Computed values

Compound, Space group, Functional, Result
orthorhombic Tl2CaInCl5, "Cmc2_1, no. 36", r2SCAN+rVV10, electron occupation of the 6s subshell per thallium atom 1.9; mean energy of the filled thallium 6s states measured from the valence band edge -3.45 eV; electron occupation of the 6p subshell per thallium atom 0.8; electron occupation of the 5s subshell per indium atom 1.9; mean energy of the filled indium 5s states measured from the valence band edge -1.93 eV; electron occupation of the 5p subshell per indium atom 0.8
tetragonal MgCu4Al3, "P4/mmm, no. 123", r2SCAN, electron occupation of the 3d subshell per copper atom 9.7; occupied Cu 3d band center relative to the Fermi level -4.26 eV; electron occupation of the 3p subshell per aluminum atom 2.8; occupied Al 3p band center relative to the Fermi level -4.37 eV
tetragonal Sr2Pt3Ga4Sn, "P-4m2, no. 115", r2SCAN, electron occupation of the 5s subshell per tin atom 1.3; occupied Sn 5s band center relative to the Fermi level -7.84 eV; electron occupation of the 5p subshell per tin atom 2.8; occupied Sn 5p band center relative to the Fermi level -3.73 eV
triclinic Cu2Ti3V(PO4)6, "P1, no. 1", r2SCAN+U, electron occupation of the 3p subshell per phosphorus atom 1.0; occupied P 3p band center relative to the Fermi level -7.21 eV; electron occupation of the 2p subshell per oxygen atom 5.0; occupied O 2p band center relative to the Fermi level -4.97 eV
trigonal ordered Cs1.5Rb0.5TeO3, "P-3m1, no. 164", r2SCAN+rVV10, electron occupation of the 5p subshell per cesium atom 5.9; mean energy of the filled cesium 5p states measured from the valence band edge -6.68 eV; electron occupation of the 4p subshell per rubidium atom 5.9; mean energy of the filled rubidium 4p states measured from the valence band edge -8.62 eV; electron occupation of the 5s subshell per tellurium atom 1.2; mean energy of the filled tellurium 5s states measured from the valence band edge -7.92 eV
Nd(OH)2Cl, P21/m, r2SCAN, electron occupation of the 5d subshell per neodymium atom 1.2; mean energy of the filled neodymium 5d states measured from the valence band edge -2.39 eV; electron occupation of the 2p subshell per oxygen atom 4.9; mean energy of the filled oxygen 2p states measured from the valence band edge -2.34 eV; electron occupation of the 1s subshell per hydrogen atom 0.3; mean energy of the filled hydrogen 1s states measured from the valence band edge -5.08 eV
Cd2PaVO6, R3, r2SCAN, electron occupation of the 4d subshell per cadmium atom 9.9; mean energy of the filled cadmium 4d states measured from the valence band edge -8.93 eV; electron occupation of the 6d subshell per protactinium atom 1.7; mean energy of the filled protactinium 6d states measured from the valence band edge -5.59 eV; electron occupation of the 5f subshell per protactinium atom 1.6; mean energy of the filled protactinium 5f states measured from the valence band edge -4.01 eV
orthorhombic Bi3MnO6, "Cmc2_1, no. 36", r2SCAN+U, electron occupation of the 2p subshell per oxygen atom 5.0; mean energy of the filled oxygen 2p states measured from the valence band edge -3.07 eV